Compound, Space group, Case, Method, Remark, Result
LaPtAuGa2, P4/nmm, -, MS-PBEl, -, volume per atom 20.0 A^3/atom
Cr3N, P-6m2, -, GGA-PBEsol, without LO-TO splitting, highest Γ-point phonon frequency 615 cm^-1
cubic YNiSb(110)/monoclinic Cu2GeSe3(010) heterointerface, -, -, r2SCAN+rVV10 with HSE06 band edges, -, VBM of the film relative to the substrate 0.298 eV; CBM of the film relative to the substrate 0.215 eV
SrRh(BO3)2, R-3, -, r²SCAN, -, electric field gradient (EFG) V_zz at strontium nuclei -7.53 ×10²¹ V/m²; asymmetry parameter of the electric field gradient at Sr 0.00; magnitude of e²qQ/h at the Sr site 55.5 MHz; highest nuclear quadrupole resonance frequency of strontium 9.25 MHz; electric field gradient (EFG) V_zz at rhodium nuclei 13.8 ×10²¹ V/m²; asymmetry parameter of the electric field gradient at Rh 0.00
MgAu11, Cmmm, -, r²SCAN, -, "bare plasma frequency ω_pl 7.29 eV; r.m.s. Fermi speed 11.3 ×10⁵ m/s; ρ_0 × λ 10.9 ×10⁻¹⁶ Ω m²; ω_p,min 7.05 eV; maximum plasma energy ħω_p 7.43 eV; product of resistivity and electron mean free path along the most favourable axis 10.6 ×10⁻¹⁶ Ω m²"
YbRh, Pm-3m, -, r²SCAN, -, local magnetic moment on Yb 0.55 Bohr magnetons
HfFeSn, Cmcm, 119Sn Mössbauer spectrum, r²SCAN, -, tin isomer shift referenced to SnO2 or CaSnO3 1.49 mm/s; QS(Sn) -0.95 mm/s; electric field gradient (EFG) V_zz at tin nuclei 10.2 ×10²¹ V/m²; asymmetry parameter of the electric field gradient at Sn 0.92
monolayer BiClTe stacked on monolayer In2Se3-tet, -, -, r2SCAN+rVV10, -, binding energy per unit area 11.55 meV/Å^2; interfacial distance 3.635 Å